With DFT-PBEsol, we obtain for L21 TiNi2Ga a cell volume of 196.2 Å³, a number of atoms in the cell of 16 and a volume per atom of 12.26 Å³.